Simulation summary

Compound & Symmetry & System & Theory & Result \\
\hline
LiMg$_{2}$F$_{5}$ & #12 & - & r2SCAN+U & ΔE$_{f}$ -3.60 eV/atom \\
cubic strontium difluoride & - & at 6 GPa & HSE06@PBE & computed direct band gap 9.619 eV \\